DFT results

ZrAg2P2 (#164) by HSE06 -> formation energy per atom -0.5 eV/atom
GaAg2AsSe4 (#82) by PBEsol+D3 -> formation energy per atom -0.1 eV/atom